DFT results

According to MACE-MPA-0 (machine-learned potential), Mg3HgS4 (P-43m) (+1% biaxial strain in the (110) plane) has a volume per atom of 24.4 Å³/atom.
According to r²SCAN+D3(BJ)-ATM, tetragonal Rb2KTeH (P4/mmm, no. 123) has a volume per atom of 32.9 Å³/atom.